First-principles data

r2SCAN+SOC run on calcium zirconium oxide (CaZr₄O₉) (C2/m), p-type conduction finished: thermopower at 900 K for a doping level of 1e+18 cm⁻³ = 815 uV/K, thermopower at 900 K for a doping level of 1e+19 cm⁻³ = 617 uV/K, thermopower at 900 K for a doping level of 1e+20 cm⁻³ = 420 uV/K, thermopower at 900 K for a doping level of 1e+21 cm⁻³ = 236 uV/K
HSE06+SOC run on Ba8HfTi7O24 (I4mm), electrons finished: thermopower at 900 K for a doping level of 1e+18 cm⁻³ = -623 uV/K, thermopower at 900 K for a doping level of 1e+19 cm⁻³ = -424 uV/K, thermopower at 900 K for a doping level of 1e+20 cm⁻³ = -228 uV/K, thermopower at 900 K for a doping level of 1e+21 cm⁻³ = -77 uV/K
r2SCAN+SOC run on C₅H₇O₂Tl (Iba2), CB electrons finished: thermopower at 900 K for a doping level of 1e+18 cm⁻³ = -724 uV/K, thermopower at 900 K for a doping level of 1e+19 cm⁻³ = -525 uV/K, thermopower at 900 K for a doping level of 1e+20 cm⁻³ = -328 uV/K, thermopower at 900 K for a doping level of 1e+21 cm⁻³ = -142 uV/K
HSE06+SOC run on KPb2Br5 (I4/mcm), electrons finished: thermopower at 900 K for a doping level of 1e+18 cm⁻³ = -662 uV/K, thermopower at 900 K for a doping level of 1e+19 cm⁻³ = -464 uV/K, thermopower at 900 K for a doping level of 1e+20 cm⁻³ = -270 uV/K, thermopower at 900 K for a doping level of 1e+21 cm⁻³ = -107 uV/K
HSE06+SOC run on β-Li₂TiO₃ (C2/c), p-type conduction finished: thermopower at 900 K for a doping level of 1e+18 cm⁻³ = 840 uV/K, thermopower at 900 K for a doping level of 1e+19 cm⁻³ = 642 uV/K, thermopower at 900 K for a doping level of 1e+20 cm⁻³ = 444 uV/K, thermopower at 900 K for a doping level of 1e+21 cm⁻³ = 250 uV/K
HSE06+SOC run on Li₆O(PO₄)Br (F4̄3m), p-type conduction (remark: The holes are so heavy that they may hop rather than move in bands, which the calculation assumes) finished: thermopower at 900 K for a doping level of 1e+18 cm⁻³ = 922 uV/K, thermopower at 900 K for a doping level of 1e+19 cm⁻³ = 724 uV/K, thermopower at 900 K for a doping level of 1e+20 cm⁻³ = 526 uV/K, thermopower at 900 K for a doping level of 1e+21 cm⁻³ = 327 uV/K
r2SCAN+SOC run on SrCl₂·2H₂O (C2/c), p-type conduction finished: thermopower at 900 K for a doping level of 1e+18 cm⁻³ = 776 uV/K, thermopower at 900 K for a doping level of 1e+19 cm⁻³ = 578 uV/K, thermopower at 900 K for a doping level of 1e+20 cm⁻³ = 380 uV/K, thermopower at 900 K for a doping level of 1e+21 cm⁻³ = 185 uV/K
HSE06+SOC run on calcium copper phosphide (CaCuP) (P6₃/mmc), p-type conduction finished: thermopower at 900 K for a doping level of 1e+18 cm⁻³ = 134 uV/K, thermopower at 900 K for a doping level of 1e+19 cm⁻³ = 200 uV/K, thermopower at 900 K for a doping level of 1e+20 cm⁻³ = 157 uV/K
r2SCAN+SOC run on BaLaMgTaO₆ (F4̄3m), p-type conduction finished: thermopower at 900 K for a doping level of 1e+18 cm⁻³ = 870 uV/K, thermopower at 900 K for a doping level of 1e+19 cm⁻³ = 671 uV/K, thermopower at 900 K for a doping level of 1e+20 cm⁻³ = 473 uV/K, thermopower at 900 K for a doping level of 1e+21 cm⁻³ = 275 uV/K
r2SCAN+SOC run on BaCaTe2 (R-3m), electrons finished: thermopower at 900 K for a doping level of 1e+18 cm⁻³ = -633 uV/K, thermopower at 900 K for a doping level of 1e+19 cm⁻³ = -435 uV/K, thermopower at 900 K for a doping level of 1e+20 cm⁻³ = -242 uV/K, thermopower at 900 K for a doping level of 1e+21 cm⁻³ = -87 uV/K
HSE06+SOC run on Zn₂SiS₄ (I4̄2m), CB electrons finished: thermopower at 900 K for a doping level of 1e+18 cm⁻³ = -547 uV/K, thermopower at 900 K for a doping level of 1e+19 cm⁻³ = -353 uV/K, thermopower at 900 K for a doping level of 1e+20 cm⁻³ = -195 uV/K, thermopower at 900 K for a doping level of 1e+21 cm⁻³ = -116 uV/K
r2SCAN+SOC run on Pb₂(SeO₄)F₂ (C2/c), CB electrons finished: thermopower at 900 K for a doping level of 1e+18 cm⁻³ = -744 uV/K, thermopower at 900 K for a doping level of 1e+19 cm⁻³ = -545 uV/K, thermopower at 900 K for a doping level of 1e+20 cm⁻³ = -349 uV/K, thermopower at 900 K for a doping level of 1e+21 cm⁻³ = -161 uV/K
r2SCAN+SOC run on NaBrO₂·3H₂O (P1̄), p-type conduction (remark: The holes are so heavy that they may hop rather than move in bands, which the calculation assumes) finished: thermopower at 900 K for a doping level of 1e+18 cm⁻³ = 776 uV/K, thermopower at 900 K for a doping level of 1e+19 cm⁻³ = 578 uV/K, thermopower at 900 K for a doping level of 1e+20 cm⁻³ = 379 uV/K, thermopower at 900 K for a doping level of 1e+21 cm⁻³ = 181 uV/K
r2SCAN+SOC run on weberite-type La₃TaO₇ (Cmcm), p-type conduction finished: thermopower at 900 K for a doping level of 1e+18 cm⁻³ = 768 uV/K, thermopower at 900 K for a doping level of 1e+19 cm⁻³ = 570 uV/K, thermopower at 900 K for a doping level of 1e+20 cm⁻³ = 372 uV/K, thermopower at 900 K for a doping level of 1e+21 cm⁻³ = 181 uV/K
r2SCAN+SOC run on CaPo (Fm-3m), holes (remark: The undoped crystal's own electrons and holes change the coefficient by 10 μV/K or more up to 10¹⁸ per cm³ at 900 K, and the second set's often at heavier doping and lower temperature too. Those values hang on the gap, and on giving electrons and holes the same relaxation time. r2SCAN usually makes a gap too narrow. HSE06 gives these bands a gap of 1.21 eV) finished: thermopower at 900 K for a doping level of 1e+18 cm⁻³ = 513 uV/K, thermopower at 900 K for a doping level of 1e+19 cm⁻³ = 353 uV/K, thermopower at 900 K for a doping level of 1e+20 cm⁻³ = 171 uV/K
HSE06+SOC run on yttrium aluminum sulfide (YAlS₃) (Pnma), p-type conduction finished: thermopower at 900 K for a doping level of 1e+18 cm⁻³ = 680 uV/K, thermopower at 900 K for a doping level of 1e+19 cm⁻³ = 482 uV/K, thermopower at 900 K for a doping level of 1e+20 cm⁻³ = 290 uV/K, thermopower at 900 K for a doping level of 1e+21 cm⁻³ = 127 uV/K
r2SCAN+SOC run on AgCuCdSiS4 (I-4), holes (remark: The undoped crystal's own electrons and holes change the coefficient by 10 μV/K or more up to 10¹⁸ per cm³ at 900 K, and the second set's often at heavier doping and lower temperature too. Those values hang on the gap, and on giving electrons and holes the same relaxation time. r2SCAN usually makes a gap too narrow. HSE06 gives these bands a gap of 2.10 eV) finished: thermopower at 900 K for a doping level of 1e+18 cm⁻³ = 785 uV/K, thermopower at 900 K for a doping level of 1e+19 cm⁻³ = 611 uV/K, thermopower at 900 K for a doping level of 1e+20 cm⁻³ = 413 uV/K, thermopower at 900 K for a doping level of 1e+21 cm⁻³ = 220 uV/K
HSE06+SOC run on K₃(CO₃)F (R3̄c), CB electrons finished: thermopower at 900 K for a doping level of 1e+18 cm⁻³ = -566 uV/K, thermopower at 900 K for a doping level of 1e+19 cm⁻³ = -369 uV/K, thermopower at 900 K for a doping level of 1e+20 cm⁻³ = -182 uV/K
HSE06+SOC run on barium strontium tin oxide (Ba₂SrSnO) (Imma), p-type conduction finished: thermopower at 900 K for a doping level of 1e+18 cm⁻³ = 15 uV/K, thermopower at 900 K for a doping level of 1e+19 cm⁻³ = 35 uV/K, thermopower at 900 K for a doping level of 1e+20 cm⁻³ = 105 uV/K
HSE06+SOC run on BaSr₂(PO₄)₂ (R3̄m), CB electrons finished: thermopower at 900 K for a doping level of 1e+18 cm⁻³ = -670 uV/K, thermopower at 900 K for a doping level of 1e+19 cm⁻³ = -473 uV/K, thermopower at 900 K for a doping level of 1e+20 cm⁻³ = -289 uV/K, thermopower at 900 K for a doping level of 1e+21 cm⁻³ = -136 uV/K
HSE06+SOC run on calcite-type ScBO₃, p-type conduction finished: thermopower at 900 K for a doping level of 1e+18 cm⁻³ = 899 uV/K, thermopower at 900 K for a doping level of 1e+19 cm⁻³ = 700 uV/K, thermopower at 900 K for a doping level of 1e+20 cm⁻³ = 502 uV/K, thermopower at 900 K for a doping level of 1e+21 cm⁻³ = 304 uV/K
HSE06+SOC run on half-Heusler LiAlSi, CB electrons finished: thermopower at 900 K for a doping level of 1e+18 cm⁻³ = -5 uV/K, thermopower at 900 K for a doping level of 1e+19 cm⁻³ = -246 uV/K, thermopower at 900 K for a doping level of 1e+20 cm⁻³ = -194 uV/K, thermopower at 900 K for a doping level of 1e+21 cm⁻³ = -77 uV/K
r2SCAN+SOC run on Pb2Te3 (C2/c), electrons (remark: The undoped crystal's own electrons and holes change the coefficient by 10 μV/K or more up to 10¹⁹ per cm³ at 600 K and up to 10²⁰ at 900 K, and the second set's often at heavier doping and lower temperature too. Those values, of which some even have their sign reversed, hang on the gap, and on giving electrons and holes the same relaxation time. r2SCAN usually makes a gap too narrow. HSE06 gives these bands a gap of 0.42 eV) finished: thermopower at 900 K for a doping level of 1e+18 cm⁻³ = 2 uV/K, thermopower at 900 K for a doping level of 1e+19 cm⁻³ = -45 uV/K, thermopower at 900 K for a doping level of 1e+20 cm⁻³ = -197 uV/K, thermopower at 900 K for a doping level of 1e+21 cm⁻³ = -93 uV/K
HSE06+SOC run on MgGa2SnO6 (R3), holes finished: thermopower at 900 K for a doping level of 1e+18 cm⁻³ = 875 uV/K, thermopower at 900 K for a doping level of 1e+19 cm⁻³ = 677 uV/K, thermopower at 900 K for a doping level of 1e+20 cm⁻³ = 479 uV/K, thermopower at 900 K for a doping level of 1e+21 cm⁻³ = 283 uV/K